First-principles data

Crystal, Space group, Theory, Result
Co2Sn2Ge, P-3m1, r²SCAN, cell volume 80.73 Å³; number of atoms in the cell 5
Ni3Pd3CoMn, "P-4m2, tetragonal", SevenNet-l3i5 (machine-learned potential), cell volume 103.5 Å³; number of formula units Z 1
PaCu2K2Te4, "C2/m, monoclinic", r2SCAN+rVV10, cell volume 539.8 Å³; number of atoms in the cell 18; volume per atom 29.99 Å³
WNb5Ta4, "Amm2, orthorhombic", PET-MAD-S 1.6 (machine-learned potential), cell volume 358.6 Å³; number of atoms in the cell 20; volume per atom 17.93 Å³